DFT results

Compound; Space group; Method; Result
chalcopyrite MgGeSb2; -; N12; conventional cell volume (16 atoms) 494.5 Å³
cubic Ni2Si (dinickel silicide); Fm-3m; r2SCAN meta-GGA; "conventional cell volume 145.8 Å³; number of atoms in the cell 12"
hexagonal CuInO2 (copper indium oxide); P63/mmc; DFT-LDA; conventional cell volume (8 atoms) 105.2 Å³
monoclinic HgMoO4 (mercury(II) molybdate); C2/c; r2SCAN meta-GGA; conventional cell volume (Z = 4) 330.7 Å³
orthorhombic HfO2 (hafnium oxide); Pca21; r2SCAN meta-GGA; conventional cell volume (Z = 4) 131.7 Å³
orthorhombic Ba5Sb4; Cmce; PET-OMAD-S (machine-learned potential); "conventional cell volume 1425 Å³; number of atoms in the cell 36; volume per atom 39.57 Å³"
cubic ordered In0.25Ga0.75Sb; P-43m; r²SCAN+rVV10; "conventional cell volume (8 atoms) 239.7 Å³; volume per atom 29.96 Å³"
KGaH4; Pnma; r2SCAN meta-GGA; conventional cell volume (24 atoms) 355.4 Å³